First-principles data

## Cs2Pb2Si2O7 (P-3m1)
DFT-r2SCAN results
volume of the unit cell: 243.9 Å³
number of atoms in the cell: 13

## AgCuGa₄ (P4/mmm)
MACE-MPA-0 (machine-learned potential) results
cell volume V (Z = 1): 110.2 Å³

## In₂GaAlO₆ (P-6m2)
DFT (LDA) results
cell volume: 110.3 Å³
number of formula units Z: 1

## Cs₂PdF₅ (P4/mmm)
DFT-HSE06 results
unit cell volume: 183.4 Å³
number of atoms in the cell: 8

## TaIn2 (P4/mmm)
DFT-r2SCAN results
unit-cell volume: 64.38 Å³
number of atoms in the cell: 3
volume per atom: 21.46 Å³

## W2SiGe (P2/m)
r²SCAN+SOC results
volume of the conventional unit cell: 59.74 Å³
number of atoms in the cell: 4

## NaGaS₂ (I-42d)
SCAN results
unit cell volume (16 atoms): 364.9 Å³

## CsKSF₆ (P312)
DFT-PBEsol results
unit-cell volume: 191.4 Å³
number of atoms in the cell: 9

## B2 CsBr
SevenNet-l3i5 (machine-learned potential) results
unit-cell volume (Z = 1): 84.87 Å³

## Ti3Mo (Fm-3m)
DFT-r2SCAN results
cell volume: 264.5 Å³
number of atoms in the cell: 16

## LaNb₂Al₄ (I4/mmm)
LDA+U results
conventional cell volume (Z = 2): 260.2 Å³
volume per atom: 18.59 Å³

## Cs16Ag7SrNd8Br48 (Fm-3m)
HSEsol results
unit cell volume (320 atoms): 11840 Å³